Computed values

formula; symmetry; system; measured; theory; calculated lowest direct bandgap [eV]
GaAl2P3; Cc; -1% uniaxial strain along [100]; -; DD-PBE0; 2.509
Ge2H12B2N2; P2_1/c; -; -; GW (G₀W₀@PBEsol); 6.168
BeS (beryllium sulfide); P4_2/mnm; (001)-plane biaxial strain: +4.5%, cell clamped out of plane; -; PBEsol; 4.013
monoclinic zirconium molybdate; C2/c; uniaxial strain ∥ [010]: -1.6%; -; B1WC; 4.369
ZnO; F-43m; +4.5% uniaxial strain along [001], other dimensions held; unstrained ZnO (zinc blende, F-43m): band gap = 3.27 eV; HSE12s; 2.663
Ca2Li2STeF2; P4mm; -; -; GLLB-SC; 4.017
Ga4AlSb3As2; Imm2; -; -; HSE06; 0.806
CsKPbF6; P3m1; -1% (0001) biaxial strain; -; DD-RSH-CAM; 9.186
AlBNP; P3m1; uniaxial strain ∥ [1-100]: -2%; -; DD-PBE0; 2.092
La4NiO8; Cmmm; -; -; HSEsol; 2.069
Ba2SbTaO6; R-3; under 6 GPa; -; rev-vdW-DF2; 1.917
Rb2InGaH4; Amm2; on the lattice of K2InGaH4; -; PBEsol; 1.163